When B19 TiPt (Pmma) is calculated with GGA-PBE, the volume of the conventional unit cell is 62.76 Å³ and the number of atoms in the cell is 4. We ran HSEsol on Hf₄InPtN₂ (P6̄m2) and found that its volume of the conventional unit cell (8 atoms) is 125.0 Å³. When Au₅Cu₃ (P4/mmm) is calculated with EAM (force field), the volume of the conventional unit cell (Z = 1) is 120.6 Å³. When Sc₄Au₄Sn₃Ge (P4̄3m) is calculated with GGA-PBEsol, the volume of the conventional unit cell (12 atoms) is 258.1 Å³. We ran GGA-PBEsol on MnO (P6̄2m) (remark: doubtful) and found that its volume of the conventional unit cell is 58.52 Å³ and its number of atoms in the cell is 6. When BiGeO₄ (P2/c) is calculated with r²SCAN+rVV10, the volume of the conventional unit cell is 141.0 Å³ and the number of formula units Z is 2. When Hf3ZrS8 (P2/m) is calculated with SevenNet-0+D3(BJ) (machine-learned potential), the volume of the conventional unit cell is 260.8 Å³ and the number of formula units Z is 1. When MgAl₂B₂O₇ (R32) is calculated with N12, the volume of the conventional unit cell (hexagonal axes, Z = 3) is 416.0 Å³ and the volume per atom is 11.56 Å³. We ran HSE06 hybrid DFT on TiPt₃Ag₂ (P2/m) and found that its volume of the conventional unit cell is 94.61 Å³, its number of atoms in the cell is 6 and its volume per atom is 15.77 Å³. We ran GGA-PBEsol on Ni₅InSn₂ (Cmmm) and found that its volume of the conventional unit cell (16 atoms) is 221.2 Å³. We ran PBEsol, at 300 K with vibrations, on the crystal relaxed again in that on BeAl₂O₄ (Pnma) and found that its volume of the conventional unit cell (Z = 4) is 232.1 Å³. When Ge₇Si₃ (R3m) is calculated with PET-OMat-S (machine-learned potential), the volume of the conventional unit cell (hexagonal axes, 30 atoms) is 681.3 Å³.